Simulation summary

DFT-PBEsol predicts that cubic Laves phase MgZn₂ has a unit cell volume of 381.9 Å³ and a number of atoms in the cell of 24.
DFT (r2SCAN) predicts that Ba₃ReN₃ (P6₃/m) has a unit cell volume (Z = 2) of 333.6 Å³.
DFT-PBEsol gives HfZnGa2 (P4/mmm) a unit cell volume (Z = 1) of 63.69 Å³.
AM05 predicts that PbSiO4 (Pmn21) has a unit cell volume (12 atoms) of 132.4 Å³.